First-principles data

At the r2SCAN+rVV10 level, RbMgScCl6 [P-31c] shows a m*_DOS (electrons) of 16 m₀, an electron effective density of states (Nc) at 300 K of 1.5e+21 per cm³, an energy of the next conduction band above the lowest one of 0.00 eV, an effective hole mass of 5.2 m₀, a hole density-of-states effective mass of 11 m₀ and an effective DOS Nv (T = 300 K) of 9.6e+20 per cm³. At the r2SCAN+U level, MgFe3O(PO4)3 [P2_1/m] shows a m*_DOS (electrons) of 5.2 m₀, an electron effective density of states (Nc) at 300 K of 2.9e+20 per cm³, an energy separation to the next conduction band of the same spin of 0.05 eV, a spin splitting between the conduction band edges of 0.58 eV, an effective hole mass of 2.5 m₀ and a hole density-of-states effective mass of 3.1 m₀. According to r2SCAN+rVV10, Bi4As2Se3 [P-3m1] has a m*_DOS (electrons) of 0.22 m₀, an electron effective density of states (Nc) at 300 K of 2.6e+18 per cm³, an energy of the next conduction band above the lowest one of 0.46 eV, an effective hole mass of 0.32 m₀, a hole density-of-states effective mass of 0.46 m₀ and an effective DOS Nv (T = 300 K) of 7.8e+18 per cm³. At the r2SCAN+rVV10 level, Cs3RbK2Bi2 [P3m1] shows a m*_DOS (electrons) of 0.15 m₀, an electron effective density of states (Nc) at 300 K of 1.5e+18 per cm³, an energy of the next conduction band above the lowest one of 1.82 eV, an effective hole mass of 2.2 m₀, a hole density-of-states effective mass of 4.7 m₀ and an effective DOS Nv (T = 300 K) of 2.5e+20 per cm³.